Task: estimate the r2SCAN with HSE06 band edges result for Sb on the Ga site in ordered GaSb$_{0.125}$As$_{0.875}$ (F-43m, cubic) (site 16e at 0.62 0.62 0.62) (remark: further charges may be stable).
Answer: double donor level (2+/1+) above E$_{v}$ 0.33 eV, double donor level (2+/1+) below E$_{c}$ 0.58 eV, donor level (1+/0) above E$_{v}$ 0.75 eV and donor ionization energy (1+/0) 0.17 eV